Simulation summary

| Formula | Symmetry | Theory | Result |
|---|---|---|---|
| Cu3AsTe4 | I-42m | r2SCAN+rVV10 | volume of the unit cell 417.1 Å³; number of formula units Z 2 |
| MoS2Te2Ti | P-6m2 | rev-vdW-DF2 | unit cell volume 129.1 Å³; number of atoms in the cell 6 |
| As3CSc5 | P63/mcm | DFT (r2SCAN) | conventional cell volume (18 atoms) 318.6 Å³; volume per atom 17.70 Å³ |
| AlGa4Sr | P6/mmm | r2SCAN+SOC | volume of the unit cell (6 atoms) 122.7 Å³ |
| AgIrS2 | R3m | hybrid DFT (HSE06) | unit cell volume (hexagonal axes) 221.9 Å³; number of formula units Z 3 |
| As3In4Sb | P-43m | r2SCAN+rVV10 | cell volume V 237.8 Å³; number of formula units Z 1 |
| LuNaO2 | R-3m | DFT (PBE) | unit cell volume (hexagonal axes, Z = 3) 162.3 Å³ |
| Ge4IrNi7 | P-3m1 | SevenNet-0 (machine-learned potential) | unit-cell volume (12 atoms) 146.9 Å³ |